Computed values

Compound	Space group	Case	Theory	Remark	Result	experiment
K3BiPu2S6	C2/m	-	r2SCAN+rVV10	-	electric field gradient V$_{zz}$ at Bi -7.11 ×10²¹ V/m²; EFG asymmetry (Bi) 0.04; magnitude of C$_Q$(Bi) 72.6 MHz; position of the highest-frequency peak in the bismuth NQR spectrum 12.1 MHz	-
Ag$_4$HF$_3$	Pm-3m, cubic	-	PET-MAD-S 1.6 (machine-learned potential)	-	elastic stiffness constant C$_{11}$ 96.54 GPa; elastic stiffness constant C$_{12}$ 62.52 GPa; elastic stiffness constant C$_{44}$ -6.58 GPa	-
BaCaFe4O8	P-31m	-	r2SCAN+U shifted to the HSE06 gap	-	refractive index for 589 nm light polarised normal to the c axis 2.04; refractive index at 589 nm for light polarized along c 2.07	-
PdZn7	Fm-3m	-	r2SCAN	-	room-temperature resistivity 6 μΩ·cm	-
AgAsTeO$_6$	P-31c, trigonal	-	r2SCAN with spin–orbit coupling	The undoped crystal's own electrons and holes change the coefficient by 10 μV/K or more up to 10¹⁸ per cm³ at 600 K and up to 10¹⁹ at 900 K, and the second set's often at heavier doping and lower temperature too. Those values, of which some even have their sign reversed, hang on the gap, and on giving electrons and holes the same relaxation time. r2SCAN usually makes a gap too narrow. HSE06 gives these bands a gap of 2.06 eV	σ/τ (undoped, 600 K) 0.0053 ×10¹⁸ per Ω m s; σ/τ (undoped, 900 K) 0.13 ×10¹⁸ per Ω m s	-
La4Ge3S12	R3c	-	r2SCAN	-	static dielectric constant κ 23	-
Na3AgNp2Te6	C2/m	-	r2SCAN+rVV10	-	magnetic moment per atom 0.0 μB per atom	-
Pt$_{10}$CdIn	Cmmm, orthorhombic	superlattice, 1/1 stacking	SevenNet-0 (machine-learned potential)	-	atomic volume 16 Å3/atom	-
Sr$_4$Zr$_4$O$_{11}$	Pm, monoclinic	at 300 kelvin	r2SCAN	-	lattice thermal conductivity κ$_L$ of an individual 100 nm crystallite along the a axis 2.3 W/(m K); grain-interior phonon thermal conductivity parallel to b at 100 nm grain size 1.8 W/(m K); intragrain lattice thermal conductivity along c for a grain size of 100 nm 2.3 W/(m K)	-
Rb$_2$Sn$_2$O$_3$	R-3m, rhombohedral	-	DD-r2SCANH with spin-orbit coupling	-	DD-r2SCANH minimum direct gap minus fundamental gap 0.00 eV	-
FeCo	P2$_1$/m, monoclinic	-	r2SCAN	-	saturation magnetisation μ_0M_s 2.40 T; spin polarization at the Fermi level -40 %	FeCo (phase not stated): saturation magnetisation 2.4 T (Permendur, nominal 50% Co 50% Fe)
Sr$_2$CrNbO$_6$	C2/m, monoclinic	under uniaxial strain of +3% in the [010] direction	r2SCAN	not the ground state	minimum optical phonon frequency ω$_{min}$ at the Γ point (imaginary modes negative) -52.88 cm⁻¹	-
YRhPtSi$_2$	I-4m2, tetragonal	neutral $\mathrm{O_{i}}$ defect, 25-atom cell, μ$_i$ = μ$_i$(pure element)	r2SCAN+D3(BJ)	-	formation energy -2.3 eV	-
NaHg	Cmcm, orthorhombic	-	r2SCAN	-	average Bader volume per Na atom 10.4 Å^3; average Bader volume per Hg atom 39.8 Å^3	-
FeCo2Ni9	P4/mmm	-	r2SCAN with spin–orbit coupling	-	orbital magnetic moment of cobalt with spins along c 0.091 Bohr magnetons; Co orbital magnetic moment (spin quantization axis along a) 0.090 Bohr magnetons	-
CrPt$_2$Zn	I4/mmm, tetragonal	-	r2SCAN	-	number of electrons in occupied 3d states per Cr atom 5.0; occupied Cr 3d band center relative to the Fermi level -2.08 eV; number of electrons in occupied 5d states per Pt atom 9.1; occupied Pt 5d band center relative to the Fermi level -3.70 eV; number of electrons in occupied 3d states per Zn atom 10; occupied Zn 3d band center relative to the Fermi level -7.39 eV	-
Co2CrAl	Fm-3m	j: 0.3, double counting: fixed, bands: r2scan, kelvin: 600	r2SCAN+DMFT at 600 K with J = 0.3 eV and a fixed double counting, paramagnetic	-	PM-state E$_{gap}$ (DMFT) 0.0 eV; maximum persistent local magnetic moment along one axis in the paramagnetic state (DMFT) 0.52 Bohr magnetons; maximum instantaneous local moment along a single axis (DMFT) 1.78 Bohr magnetons	Co2CrAl (L2_1, Fm-3m): band gap 0 eV (metallic, no gap)
Mn$_3$CoAsP$_3$	Pm, monoclinic	-	r2SCAN	-	electric field gradient V$_{zz}$ at Co 0.98 ×10²¹ V/m²; EFG asymmetry (Co) 0.21; magnitude of C$_Q$(Co) 9.92 MHz; position of the highest-frequency peak in the cobalt NQR spectrum 2.12 MHz; electric field gradient V$_{zz}$ at As -10.8 ×10²¹ V/m²; EFG asymmetry (As) 0.61	-
Rb$_2$Ga$_2$Sb$_2$O$_7$	P-3m1, trigonal	-	r2SCAN	-	basal-plane hole effective mass 11 m₀; hole effective mass along the c axis 2.3 m₀	-
BaLaScHfO$_6$	R3, rhombohedral	-	SevenNet-0 (machine-learned potential)	-	atomic volume 15 Å3/atom	-
Co2VSi2	I4/mmm	-	LDA	-	E$_{form}$ -0.4 eV per atom	-
MgCd3SeTe2S	Pm	-	HSE06	-	atomic volume 31 Å3/atom	-
Rb$_2$Mn$_3$Se$_4$	Ibam, orthorhombic	-	r2SCAN+rVV10	-	distance to the convex hull 0.0 meV atom⁻¹; cohesive energy per atom 3.74 eV per atom; D$_{calc}$ 4.44 g/cm^3	-
HfZrNb$_2$Ge$_2$	I4mm, tetragonal	-	r2SCAN	-	plasma frequency ω$_p$ 4.51 eV; root-mean-square Fermi velocity 5.59 ×10⁵ m/s; ρ·λ 14.4 ×10⁻¹⁶ Ω m²; smallest principal plasma frequency 3.76 eV; maximum plasma frequency 4.85 eV; electrical resistivity times electron mean free path (ρ·λ) for transport along the best axis 12.9 ×10⁻¹⁶ Ω m²	-